DFT results

* BaSr3SbBr5 in Imm2, -0.8% biaxial strain in the (010) plane: r²SCAN longest Sb bond length in the first coordination shell 3.410 Å, (010) out-of-plane strain 0.529 %
* cuprite Cu2O(110)/vacancy-ordered double perovskite Cs2ZrCl6(110) junction: r2SCAN+rVV10 work of interfacial separation 0.363 J m⁻², minimum distance across the interface d_min 2.15 Å, dipole-induced potential shift at the interface 0.514 eV
* CaMn5Cl12 in C2/m: r2SCAN+U+rVV10 intralayer electron effective mass 1.3 m_e, conduction-band density-of-states effective mass 4.4 m_e, electron effective density of states (Nc) at room temperature 2.3e+20 cm⁻³, energy offset of the next same-spin conduction band 0.00 eV, absolute energy difference between the majority- and minority-spin conduction band edges 0.17 eV, mh 4.8 m_e
* D023 InPd3, -1.5% biaxial strain in the (110) plane: r²SCAN (110) out-of-plane strain 1.861 %